DFT results

Zn2Sn2As3P (C2) by r2SCAN+rVV10 → mean atomic volume 24.3 Å³/atom
Y2CrO6 (I-42m) by r²SCAN → mean atomic volume 13.5 Å³/atom
HfPt2 (Fmmm) by PBEsol → mean atomic volume 16.9 Å³/atom
SnGe4Se5 (Immm) by PET-MAD-S 1.6 (machine-learned potential) → mean atomic volume 23.4 Å³/atom
RaCu2O2 (I41/amd) by r²SCAN → mean atomic volume 17.5 Å³/atom
ScNi6In6 (Immm) by r²SCAN → mean atomic volume 16.0 Å³/atom
MgB (R-3m) by LDA → mean atomic volume 12.1 Å³/atom
YHf3N4 (P63/mmc) by r²SCAN → mean atomic volume 12.2 Å³/atom